Crystal	Method	Shortest distance across the interface [angstrom]	Interface dipole potential step ΔV [eV]
P63/mmc Re(10-10) on P-1 Te3SeO8(001)	r2SCAN+rVV10	1.71	-1.14